- Mn7Br13 [P1, No. 1]: r2SCAN+U+rVV10 E_f -1.1 eV per atom